Calculated properties

1. GeSi₄Sn (I-4m2), (001)-plane biaxial strain: +1.5%: PET-OMAD-S (machine-learned potential) E_strain 3.334 meV per atom, average in-plane stress (tensile positive) 1.556 GPa
2. MgO₃Zn₂ (I-4m2), (100)-plane biaxial strain: +2%, cell clamped out of plane: DFT-LDA E_strain 9.258 meV per atom, average in-plane stress (tensile positive) 6.133 GPa
3. zinc blende gallium monoarsenide, (001)-plane biaxial strain: -4.5%, cell clamped out of plane: MS2 E_strain 55.38 meV per atom, average in-plane stress (tensile positive) -9.855 GPa
4. monoclinic caustic soda (P2₁/m), (010)-plane biaxial strain: +2.25%, cell clamped out of plane: CHGNet 0.3.0 (machine-learned potential) (remark: doubtful) E_strain 1.529 meV per atom, average in-plane stress (tensile positive) 0.900 GPa
5. cubic dirubidium selenide, (001)-plane biaxial strain: -2.25%, cell clamped out of plane: GGA-PBEsol E_strain 6.263 meV per atom, average in-plane stress (tensile positive) -0.916 GPa
6. beta-elemental tin (I4₁/amd), (001)-plane biaxial strain: +2%: GFN1-xTB (tight binding) E_strain 13.75 meV per atom, average in-plane stress (tensile positive) 4.790 GPa
7. K2S (Fm-3m), +2% uniaxial strain along [111]: PET-OMat-S (machine-learned potential) E_strain 0.870 meV per atom, uniaxial normal stress (compression negative) 0.385 GPa
8. CdCl2-type cadmium dibromide (R-3m), +4.5% strain applied along the [11-20] axis: PET-OMat-S+D3(BJ) (machine-learned potential) E_strain 6.165 meV per atom, uniaxial normal stress (compression negative) 1.431 GPa
9. antifluorite dirubidium sulfide (Fm-3m), +2.25% strain applied along the [001] axis: PW91 E_strain 1.835 meV per atom, uniaxial normal stress (compression negative) 0.663 GPa
10. MnP-type FeP (Pnma), -1% biaxial strain in the (010) plane: PET-OMat-S (machine-learned potential) E_strain 2.583 meV per atom, average in-plane stress (tensile positive) -3.566 GPa
11. sodium azide (NaN₃) (R-3m), +2% strain applied along the [11-20] axis: SevenNet-0 (machine-learned potential) E_strain 0.509 meV per atom, uniaxial normal stress (compression negative) 0.520 GPa
12. diberyllium carbide (Be₂C) (Fm-3m), -0.8% strain applied along the [111] axis: optB86b-vdW E_strain 0.636 meV per atom, uniaxial normal stress (compression negative) -3.743 GPa